[r2SCAN] Nb₂FeB₂ (#127), (201) surface: r2SCAN molecular adsorption energy of H₂O = -0.93 eV
[r2SCAN] Ta₃Au₂C₂ (#164), (0001) surface: r2SCAN molecular adsorption energy of H₂O = -0.30 eV